Computed values

- HfV₅ (Cmmm, no. 65): rev-vdW-DF2 cell volume V (12 atoms) 175.2 Å³
- WMo (Cmmm, no. 65): PET-OMAD-S (machine-learned potential) cell volume 62.12 Å³, number of atoms in the cell 4, volume per atom 15.53 Å³
- Mn₃RhN (Pm3̄m, no. 221): PET-OMat-S (machine-learned potential) unit cell volume (5 atoms) 59.58 Å³
- La2PtAgGe2 (P-6m2): PBE unit-cell volume 141.4 Å³, number of atoms in the cell 6, volume per atom 23.56 Å³
- NaZnP (P4/nmm, no. 129): PBEsol unit-cell volume 109.9 Å³, number of formula units Z 2, volume per atom 18.32 Å³
- CdMnTe2 (R-3m): PBE volume of the unit cell (hexagonal axes) 317.6 Å³, number of atoms in the cell 12, volume per atom 26.46 Å³
- barium orthotitanate (I4/mmm, no. 139): PET-OMat-S (machine-learned potential) cell volume V 221.4 Å³, number of formula units Z 2
- vacancy-ordered double perovskite potassium hexabromoplatinate(IV) (Fm3̄m, no. 225): AM05 unit cell volume (36 atoms) 1123 Å³
- CsRbAu₂ (R3̄m, no. 166): r2SCAN unit cell volume (hexagonal axes) 539.5 Å³, number of formula units Z 3
- WTa₂Mo₆ (P3̄1m, no. 162): r2SCAN conventional cell volume (Z = 1) 145.2 Å³
- Ca₃LaO₄ (Pm3̄m, no. 221): r2SCAN unit-cell volume 118.5 Å³, number of formula units Z 1
- PrCuGa (Imm2): r2SCAN cell volume V (Z = 4) 249.1 Å³, volume per atom 20.76 Å³